Ag3TeSe4 (C2/m); r2SCAN meta-GGA; ρ: 7.08 g/cc
HfSi6 (Cmcm); r2SCAN meta-GGA; ρ: 4.36 g/cc; energy relative to competing phases: 43 meV/atom; E_coh: 5.11 eV per atom; density of states at the Fermi level: 0.09 per eV per atom
W2Mo2SeS7 (P1); r2SCAN+D3(BJ); ρ: 6.537 g/cc; mean NN distance: 2.409 Å; cell length a: 6.373 Å; b lattice parameter: 6.373 Å; cell length c: 6.497 Å; mean interatomic distance between selenium and its 3 nearest neighbouring atoms: 2.524 Å
amorphous Al65Ti19Hf16 oxide; r2SCAN+rVV10 (remark: a learned potential made the glass); mass density: 4.67 g/cc
Sr3BiBr3 (Pm-3m); HSE06 hybrid DFT; ρ: 4.325 g/cc; mean NN distance: 3.244 Å; cell length a: 6.489 Å; average Bi-site bond length (6 nearest neighbors): 3.244 Å
Ti4Al (P2_1/m); r2SCAN meta-GGA; ρ: 4.30 g/cc; energy relative to competing phases: 25 meV/atom; E_coh: 4.67 eV per atom; density of states at the Fermi level: 0.81 per eV per atom
a-Fe–Co–B (69 at.% Fe, 14 at.% Co and 17 at.% B); r2SCAN meta-GGA (remark: a learned potential made the glass); mass density: 7.56 g/cc
Mn4Co3 (I4/mmm); r2SCAN meta-GGA; ρ: 7.90 g/cc; energy relative to competing phases: 51 meV/atom; E_coh: 4.02 eV per atom; density of states at the Fermi level: 0.50 per eV per atom
AlCd (P-3m1), m/n superlattice, m = 4, n = 4; DFT (PBEsol); ρ: 6.082 g/cc; mean NN distance: 2.880 Å; cell length a: 2.890 Å; cell length c: 21.05 Å; mean interatomic distance between cadmium and its 12 nearest neighbouring atoms: 3.090 Å; mean interatomic distance between aluminum and its 12 nearest neighbouring atoms: 2.918 Å
a-Co–Fe–P (61 at.% Co, 23 at.% Fe and 16 at.% P); r2SCAN meta-GGA (remark: a learned potential made the glass); mass density: 7.96 g/cc
rutile GeO2; r2SCAN+rVV10; ρ: 6.26 g/cc; energy relative to competing phases: -526 meV/atom; E_coh: 5.16 eV per atom [experimental value: density 6.277 g/cm³ (rutile), cohesive energy 4.9919 eV per atom (tetragonal, 0 K)]
SrTaO2N (C222_1); r2SCAN meta-GGA; ρ: 8.00 g/cc
Mg0.25Mn0.75Se (P63mc), random alloy; r2SCAN+rVV10; ρ: 4.18 g/cc; volume in excess of the Vegard's law prediction: 0.3 %
Au5GaSn (P4/mmm); r2SCAN meta-GGA (remark: elastically unstable); ρ: 14.6 g/cc
ordered Ga0.5Al1.5O3 (Cm); r2SCAN meta-GGA; ρ: 4.26 g/cc; energy relative to competing phases: 17 meV/atom; E_coh: 6.05 eV per atom
amorphous Fe57B20Nb13Co10; r2SCAN meta-GGA (remark: a learned potential made the glass); mass density: 7.66 g/cc
Ti3Ru2Os2Sb2 (R-3m); r2SCAN meta-GGA; ρ: 9.56 g/cc; energy relative to competing phases: 110 meV/atom; E_coh: 5.88 eV per atom; density of states at the Fermi level: 0.04 per eV per atom
non-crystalline hafnium zirconium tantalum oxide (Zr/(Hf+Zr+Ta) = 0.14, Ta/(Hf+Zr+Ta) = 0.09); r2SCAN+rVV10 (remark: a learned potential made the glass); mass density: 8.781 g/cc; E: 145.998 GPa; average coordination number of the cations: 6.400; average distance between bonded atoms: 2.102 Å; energy of formation ΔEf: -3.650 eV per atom
Na2Mo3Te3O16 (C2); r2SCAN+rVV10; ρ: 4.94 g/cc; energy relative to competing phases: 4 meV/atom; E_coh: 4.84 eV per atom
Y7B10 (Immm), spin-restricted; r2SCAN meta-GGA; ρ: 4.74 g/cc; E_coh: 5.84 eV per atom; density of states at the Fermi level: 0.459 per eV per atom
non-crystalline BiGaTeOx (Bi:Ga:Te = 46:40:14); r2SCAN+rVV10 (remark: a learned potential made the glass); mass density: 6.80 g/cc
LaYCu4Sn4 (P4mm); r2SCAN meta-GGA; ρ: 7.61 g/cc
SrCaMgP2 (Cmc2_1); r2SCAN meta-GGA; ρ: 2.82 g/cc; energy relative to competing phases: 55 meV/atom; E_coh: 3.69 eV per atom
GeAsF5 (P1); r2SCAN+rVV10; ρ: 3.821 g/cc; mean NN distance: 1.824 Å; b lattice parameter: 6.550 Å; cell length c: 7.261 Å; mean interatomic distance between arsenic and its 5 nearest neighbouring atoms: 2.071 Å